1. SiC, interstitial Be diffusion, 4H, q=+2: RPA+ on r2SCAN's orbitals (remark: this method missed its lab check) migration energy barrier E$_{m}$ within the (0 0 1) plane 1.96 eV
2. ZnO, interstitial Ti diffusion, q=+4: r2SCAN (remark: In r2SCAN a form with the displaced host atom further from the guest, or the host further rearranged, lies up to 0.5 eV below the lowest compact form) 2D migration barrier in the (0 0 1) plane 1.32 eV, upper bound on the 3D migration barrier 1.45 eV
3. TiO2 [I41/amd], Be migration by the interstitial mechanism, anatase, charge +2: HSE06 energy barrier for three-dimensional migration 1.23 eV
4. Si, interstitial Mn diffusion, q=+1, unpaired electrons: 4: HSE06 migration barrier in all three dimensions 0.62 eV